First-principles data

With r2SCAN+rVV10, we obtain for cubic K₈SnSb₄ (Fd3̄m, cubic) a B/G ratio of 1.83, a v_l of 3.06 km s⁻¹, a transverse sound velocity of 1.72 km s⁻¹, an average elastic wave velocity v_m of 1.92 km s⁻¹, a θ_Debye of 165 K and a minimal lattice thermal conductivity (k_min) of 0.30 W m-1 K-1.